As3 Au1 Ca2 Pd4 (P4̄m2); r²SCAN; plasma frequency: 4.34 eV; rms Fermi velocity: 4.91 ×10⁵ m/s; resistivity times mean free path: 13.4 ×10⁻¹⁶ Ω m²; lowest plasma frequency: 3.83 eV; highest plasma frequency: 4.57 eV; resistivity times mean free path along best axis: 12.4 ×10⁻¹⁶ Ω m²
layered perovskite Sr₂RuO₄(001) surface (I4/mmm), 12.7 Å thick layer; LDA; density of states within about 0.2 eV of the Fermi level: 0.473 states/eV per atom
Ca6 Cu2 Sn7 (C2/m); r²SCAN; formation energy: -0.62 eV/atom
Ba2 Pt1 Zn3 (Fmmm); r²SCAN; colour CIELAB (L*): 81; colour CIELAB (a*): -2; colour CIELAB (b*): 17; colour CIELAB (C*): 17
Bi5 La3 Mg1 (P6₃/mcm), neutral vacancy on the Mg sublattice (V_Mg), in the magnesium-rich limit; r2SCAN+rVV10; formation energy: 1.64 eV
Ba2 Cl1 Cu1 O2 (R3̄m), T/K = 300; r²SCAN; frequency below which heat is carried (50%): 51 cm-1; frequency below which heat is carried (90%): 98 cm-1
Ag1 Ni2 Sc5 (I4/mcm); r²SCAN; electrons per atom (filled shells, Sc 3d): 1.9; band centre from the Fermi level (filled shells, Sc 3d): -1.58 eV; electrons per atom (filled shells, Ni 3d): 8.9; band centre from the Fermi level (filled shells, Ni 3d): -2.30 eV; electrons per atom (filled shells, Ag 4d): 9.7; band centre from the Fermi level (filled shells, Ag 4d): -5.44 eV
tetragonal TaRu(111)/orthorhombic Au₂O₃(110) junction; r2SCAN+rVV10; shortest distance across: 1.80 Å; interface dipole: -2.40 eV
Ag2 Se4 Sn3(110) surface (C2/m), a half layer of Sn termination above Se; r2SCAN+rVV10; tensile surface stress averaged over directions: 0.0 N/m
Ba4 Nb14 O23 (Cmmm), B interstitial defect (Bᵢ); r²SCAN; binding energy of one added B atom: 0.08 eV; volume that one added B atom takes up: 9.6 Å³; change of the cell's net moment with one B atom added: 0.00 μB
Sr1 Te2 (I4/mcm); r2SCAN+rVV10; formation energy: -1.35 eV/atom
Ca2IrH5 (I4mm), on the lattice of Sr2IrH5; N12-SX (remark: without LO-TO splitting); highest zone-center phonon: 2020 cm-1
GdCo3Ga2 (P6/mmm); r²SCAN; field gradient Vzz (Ga): -9.75 ×10²¹ V/m²; field gradient's asymmetry (Ga): 0.72; quadrupole coupling size (Ga): 40.3 MHz; highest NQR line (Ga): 21.8 MHz
O8 Sn1 Zr3 (P4̄3m); r²SCAN; elastic constant (C11): 367 GPa; elastic constant (C12): 159 GPa; elastic constant (C44): 29.0 GPa
Ni1 S3 Sn1 Zr1 (P2₁/m); r2SCAN+rVV10; energy above hull: 103 meV/atom; cohesive energy: 4.96 eV/atom; density: 5.00 g/cm³; formation energy with spin-orbit coupling: -1.024 eV/atom
Co1 Fe4 Pd15 (P4/mmm); r²SCAN; magnetic moment: 1.04 μB/atom
Nd1 Np1 O6 Sc1 (P3̄1c); r²SCAN; site moments without 4f moments (Np): 1.01 μB; site moments without 4f moments (O): -0.04 μB
Cu2 Pd1 Pt1 (P4/mmm); r²SCAN; mean Bader basin volume (Pd): 15.0 Å³; mean Bader basin volume (Pt): 17.5 Å³; mean Bader basin volume (Cu): 10.5 Å³
delafossite CuInO₂, In-on-Cu antisite (In_Cu); r2SCAN with HSE06 band edges (remark: further charges may be stable); unpaired electrons (charge +2): 0.00; unpaired electrons (charge +1): 1; unpaired electrons (charge 0): 0.00
Pt1 Si2 Ti1 (Pmmm); LAK; volume: 14.3 Å³/atom
Sc3Cu2Zn (P4/mmm); r²SCAN; elastic constant (C11): 134 GPa; elastic constant (C12): 68.5 GPa; elastic constant (C13): 71.5 GPa; elastic constant (C33): 127 GPa; elastic constant (C44): 61.0 GPa; elastic constant (C66): 59.5 GPa
Ga1 Pd2 Tb1 (Pnma); r²SCAN; unscreened plasma energy of free electrons: 3.50 eV; least unscreened plasma energy over polarisations: 2.94 eV; lowest plasmon: 12.68 eV; plasmonic quality −ε1/ε2 at 633 nm: 0.11; sunlight absorbed by an opaque piece: 43 %; daylight through a 10 nm film: 28 %
R-3m AgInO2(01-12) on Fm-3m MgO(100); r2SCAN+rVV10 with HSE06 band edges; valence offset (film less substrate): 0.90 eV; conduction offset (film less substrate): -4.18 eV
Hg2 Ti1 (P3̄m1); G0W0 from r2SCAN; lifetime of electrons at 2 eV by G0W0: 1.5 fs; inelastic mean free path of electrons at 2 eV by G0W0: 0.6 nm; inelastic mean free path of electrons at 5 eV by G0W0: 1.0 nm; lifetime of holes at 2 eV by G0W0: 3.2 fs; inelastic mean free path of holes at 2 eV by G0W0: 2.9 nm
Cd1 F4 Rb2 (I4/mmm), +0.8% (001) biaxial strain; r²SCAN; static dielectric constant: 11.9
Ga2 Ir2 Ta2 Zr1 (R3̄m), neutral vacancy on the Ir sublattice (V_Ir), cell size N_atoms = 28; vdW-DF-C09; density of states within about 0.4 eV of the Fermi level: 0.569 states/eV per atom
Al1 O2 S1 Y1 (P4mm); r2SCAN shifted to the HSE06 gap; refractive index at long wavelengths: 2.05; electronic permittivity: 4.22; refractive index at 589 nm: 2.10; birefringence at long wavelengths: 0.026; birefringence at 589 nm: 0.029; Abbe number: 32
Be1 I4 Li2(100) surface (I4̄); r2SCAN+rVV10; surface energy: 0.30 J/m2
Cs2P2S6 (Immm); HSE06; calculated band gap: 2.91 eV
Mg9 Y1 Zn2 (I4₁/amd); r²SCAN; field gradient Vzz (Y): -1.32 ×10²¹ V/m²; field gradient's asymmetry (Y): 0.00; field gradient Vzz (Zn): 2.44 ×10²¹ V/m²; field gradient's asymmetry (Zn): 0.78; quadrupole coupling size (Zn): 7.21 MHz; highest NQR line (Zn): 1.98 MHz
Ag1 Na1 O8 Tc2 (P3̄m1); HSE06; calculated least direct gap: 3.50 eV; calculated band gap with spin-orbit coupling: 3.35 eV
Al5 Mn2 Zr1 (I4/mmm); r²SCAN; reflectance (450 nm): 52 %; reflectance (550 nm): 52 %; reflectance (633 nm): 56 %; reflectance (650 nm): 55 %